Calculated properties

When AuCu3-type LaBi3 is calculated with r²SCAN, the cell volume V (Z = 1) is 125.6 Å³ and the volume per atom is 31.41 Å³.

We ran r²SCAN on tetragonal Cs2CoF4 in #139 and found that its volume of the conventional unit cell (Z = 2) is 346.2 Å³ and its volume per atom is 24.73 Å³.

We ran HSE on tetragonal Ba2YO4 in #139 and found that its unit cell volume (14 atoms) is 256.6 Å³.

We ran r2SCAN+rVV10 on trigonal PdTiS2 in #156 and found that its unit cell volume (Z = 1) is 69.60 Å³.

When Ti8Pb3SiN4 in R-3m is calculated with GGA-PBEsol, the cell volume (hexagonal axes, Z = 3) is 687.2 Å³.

We ran PET-OMat-S (machine-learned potential) on hexagonal K2CdZnAs2 in #187 and found that its unit cell volume is 177.9 Å³ and its number of atoms in the cell is 6.

We ran MACE-MPA-0 (machine-learned potential) on orthorhombic Y4CSb2 in #69 and found that its unit cell volume is 717.3 Å³ and its number of atoms in the cell is 28.

When orthorhombic cobalt monoboride in #62 is calculated with MACE-MPA-0 (machine-learned potential), the cell volume (8 atoms) is 62.07 Å³ and the volume per atom is 7.758 Å³.

We ran r²SCAN on tetragonal KBa2Al2F11 in #139 and found that its unit cell volume is 496.6 Å³, its number of formula units Z is 2 and its volume per atom is 15.52 Å³.

When rhombohedral MgZnSeTe in #160 is calculated with PET-OMAD-S (machine-learned potential), the cell volume (hexagonal axes) is 327.2 Å³ and the number of atoms in the cell is 12.

We ran r²SCAN on NaMgPb in P-62m and found that its unit cell volume is 234.3 Å³, its number of formula units Z is 3 and its volume per atom is 26.03 Å³.

We ran r²SCAN on Li2Cu2Al in R-3m and found that its unit cell volume (hexagonal axes, 15 atoms) is 193.5 Å³.

When C15 MgZn2 is calculated with r2SCAN+SOC, the unit-cell volume is 384.9 Å³ and the number of formula units Z is 8.

When monoclinic NaCrV2O7 in #13 is calculated with PBE+U, the unit cell volume (22 atoms) is 283.6 Å³ and the volume per atom is 12.89 Å³.

When SnZn3TeSe3 in Pm is calculated with HSE, the unit cell volume (8 atoms) is 214.9 Å³.

When orthorhombic Sr2PdO3 in #71 is calculated with r2SCAN+rVV10, the unit cell volume (Z = 2) is 178.7 Å³ and the volume per atom is 14.89 Å³.

When trigonal Ga2PAs in #156 is calculated with PET-OMAD-S (machine-learned potential), the conventional cell volume is 85.44 Å³ and the number of formula units Z is 1.

We ran LDA on monoclinic LuCuSe2 in #12 and found that its cell volume is 328.4 Å³ and its number of atoms in the cell is 16.

When rhombohedral Ni2Se3 in #166 is calculated with vdW-DF-cx, the unit cell volume (hexagonal axes, Z = 3) is 251.4 Å³.

When tetragonal CdPbAs2 in #115 is calculated with PET-MAD-S 1.6 (machine-learned potential), the conventional cell volume (Z = 1) is 119.7 Å³.

When yellow-phase cesium lead iodide is calculated with GGA-PBEsol, the conventional cell volume (Z = 4) is 876.7 Å³.

We ran r²SCAN on tetragonal Ta12Cu3Ni in #139 and found that its volume of the conventional unit cell is 526.0 Å³ and its number of formula units Z is 2.

We ran PET-OMat-S (machine-learned potential) on tetragonal MnCo7 in #139 and found that its unit-cell volume (16 atoms) is 179.8 Å³.

When orthorhombic CsCuHfTe3 in #63 is calculated with r²SCAN, the unit cell volume is 781.4 Å³, the number of formula units Z is 4 and the volume per atom is 32.56 Å³.

We ran r²SCAN on monoclinic Ba5Au4 in #14 and found that its cell volume (18 atoms) is 649.8 Å³.

When CeNi5Si2 in Immm is calculated with r²SCAN, the cell volume V (16 atoms) is 215.7 Å³.

We ran PET-OMat-S (machine-learned potential) on orthorhombic CrMo2Co5 in #65 and found that its cell volume (Z = 2) is 187.4 Å³ and its volume per atom is 11.71 Å³.

When rhombohedral InAlS3 in #155 is calculated with MACE-MPA-0 (machine-learned potential), the cell volume (hexagonal axes) is 601.1 Å³, the number of formula units Z is 6 and the volume per atom is 20.04 Å³.

When tetragonal Y2Hf2RuIr3 in #107 is calculated with r²SCAN, the unit-cell volume is 297.1 Å³ and the number of formula units Z is 2.

We ran GGA-PBEsol on FePt3 in I4/mmm and found that its unit cell volume is 114.5 Å³ and its number of formula units Z is 2.

We ran vdW-DF-C09 on monoclinic MgCd2ZnSe4 in #8 and found that its cell volume (16 atoms) is 426.5 Å³.

We ran r2SCAN+rVV10 on monoclinic ThOI2 in #12 and found that its cell volume is 541.9 Å³ and its number of atoms in the cell is 16.